DFT results

Calculations on triclinic CuSeO4·5H2O [P-1] with HSE06 hybrid DFT yield a calculated band gap of 4.6 eV.
With DFT (PBEsol), we obtain for orthorhombic TiAu5 [Cmmm] a bulk modulus of 170 GPa.
Calculations on tetragonal NbMoPt6 [P4/mmm] with DFT (PBEsol) yield a net magnetic moment of 0.3 μB per atom.
With r2SCAN with HSE06 band edges, we obtain for antisite Si on the Ti sublattice (Si_Ti) in monoclinic SrTiSiO5 [C2/c] (at the chemical potential limit most favorable to the defect) (remark: further charges may be stable) a formation energy with Fermi level at valence band top (charge 0) of 0.95 eV.
With r2SCAN+rVV10, we obtain for orthorhombic Pb2NpS4 [Pbam] an electron mass (along c) of 3.4 m_e, an electron mass (along b) of 4.8 m_e and an electron mass (along a) of 9.1 m_e.
With r2SCAN+rVV10, we obtain for triclinic C7H7N5O2S [P-1] an energy above hull of 310 meV/atom, a cohesive energy of 4.77 eV/atom and a density of 1.66 g/cm³.
Calculations on monoclinic Rb2Fe2I7 [Cm] with r2SCAN+U+rVV10 yield a formation energy of -0.8 eV per atom.
Calculations on orthorhombic ZrP2S7 [Fddd] with r2SCAN+rVV10 yield a rms displacement along one axis at 0 K (Zr) of 0.039 Å, a rms displacement along one axis at 0 K (P) of 0.048 Å and a rms displacement along one axis at 0 K (S) of 0.055 Å.